Simulation summary

Na3Tl2InI6 (space group No. 12)
functional: r2SCAN+rVV10
6s-projected electron count per Tl site in the occupied bands: 2.0
occupied Tl 6s band center relative to the valence band maximum: -4.52 eV
6p-projected electron count per Tl site in the occupied bands: 0.9
5s-projected electron count per In site in the occupied bands: 2.0
occupied In 5s band center relative to the valence band maximum: -2.82 eV
5p-projected electron count per In site in the occupied bands: 1.0

cubic Ca3BiN(110) grown on cubic PtP2(110)
functional: r2SCAN+rVV10
separation work: 1.25 J/m^2
d_min (film–substrate): 2.61 Å
interface dipole potential: -3.21 eV

Sr2Pd3ZnAs4 (space group No. 115)
functional: r²SCAN
unscreened Drude ħω_p: 3.75 eV
lowest bare plasma energy over all polarisations: 2.32 eV
energy of the lowest-lying plasmon: 13.73 eV
−ε1/ε2 at 633 nm: 0.38
solar absorptance at zero transmittance: 45 %
VLT (10 nm film): 54 %

HgBeTe2 (space group I-42d), neutral Hg vacancy, Hg-rich
functional: r2SCAN+rVV10
unrelaxed defect formation energy: 2.11 eV
change in net magnetic moment: 0.0 Bohr magnetons

ScNi2B4 (space group No. 71)
functional: r²SCAN
atomic volume: 8.8 Å^3/atom

SZO (space group No. 74), valence-band holes
functional: r2SCAN with spin–orbit coupling
Seebeck coefficient at 300 K and a carrier concentration of 1e+18 cm⁻³: 737 μV/K
Seebeck coefficient at 300 K and a carrier concentration of 1e+19 cm⁻³: 539 μV/K
Seebeck coefficient at 300 K and a carrier concentration of 1e+20 cm⁻³: 345 μV/K
Seebeck coefficient at 300 K and a carrier concentration of 1e+21 cm⁻³: 173 μV/K

Sc4CoNi2Au (space group No. 166)
functional: r²SCAN
PDOS(EF) of scandium 3d orbitals per eV per atom of Sc: 0.44
PDOS(EF) of cobalt 3d orbitals per eV per atom of Co: 0.24
PDOS(EF) of nickel 3d orbitals per eV per atom of Ni: 0.41
PDOS(EF) of gold 5d orbitals per eV per atom of Au: 0.12

1L-MoS2 in contact with CoSi2(111)
functional: r2SCAN+rVV10
Wad (unrelaxed): 0.381 J/m^2
interlayer distance: 3.083 Å
work function Φ of the contact: 5.236 eV
vacuum level shift on adding the 2D layer: -0.013 eV